formula & symmetry & method & result & measured \\
\hline
CuZnRhO4 & Imma, no. 74 & r2SCAN meta-GGA & energy above the ground-state hull 30 meV/atom; cohesive energy per atom 4.23 eV/atom; density of states at the Fermi level 0.15 per eV per atom; γ_bare 2.52 mJ/(mol K²); ρ 6.63 g/cc & - \\
Hf3CuN & Cmcm, no. 63 & r2SCAN meta-GGA & energy above the ground-state hull 0.0 meV/atom; cohesive energy per atom 6.50 eV/atom; density of states at the Fermi level 0.60 per eV per atom; γ_bare 7.05 mJ/(mol K²); ρ 12.87 g/cc; formation energy per atom including spin-orbit coupling -0.949 eV/atom & - \\
CoGe & P6_3/mmc, no. 194 & r2SCAN meta-GGA & energy above the ground-state hull 112 meV/atom; cohesive energy per atom 4.30 eV/atom; density of states at the Fermi level 0.54 per eV per atom; γ_bare 2.54 mJ/(mol K²); ρ 8.18 g/cc & CoGe (Ni3Sn4 type, C2/m): density = 8.24 g/cm³ (pycnometric) \\
Ca5Ag2Sn & I4/mcm, no. 140 & r2SCAN meta-GGA & energy above the ground-state hull 15 meV/atom; cohesive energy per atom 2.87 eV/atom; density of states at the Fermi level 0.45 per eV per atom; γ_bare 8.40 mJ/(mol K²); ρ 3.69 g/cc; formation energy per atom including spin-orbit coupling -0.440 eV/atom & - \\
Mg5Rh2Pt & Pbam, no. 55 & r2SCAN meta-GGA & energy above the ground-state hull 39 meV/atom; cohesive energy per atom 3.66 eV/atom; density of states at the Fermi level 0.43 per eV per atom; γ_bare 8.08 mJ/(mol K²); ρ 6.69 g/cc; formation energy per atom including spin-orbit coupling -0.513 eV/atom & - \\
Rh4AlSi3 & R3, no. 146 & r2SCAN meta-GGA & energy above the ground-state hull 55 meV/atom; cohesive energy per atom 5.79 eV/atom; density of states at the Fermi level 0.60 per eV per atom; γ_bare 11.28 mJ/(mol K²); ρ 8.30 g/cc & - \\
ordered Mg0.5Zn1.5Pd & C2/c, no. 15 & r2SCAN meta-GGA & energy above the ground-state hull 40 meV/atom; cohesive energy per atom 2.85 eV/atom; density of states at the Fermi level 0.29 per eV per atom; γ_bare 2.01 mJ/(mol K²); ρ 8.24 g/cc & - \\
MoRu2Zn & P4/mmm, no. 123 & r2SCAN meta-GGA & energy above the ground-state hull 45 meV/atom; cohesive energy per atom 4.99 eV/atom; density of states at the Fermi level 0.64 per eV per atom; γ_bare 6.00 mJ/(mol K²); ρ 10.76 g/cc & - \\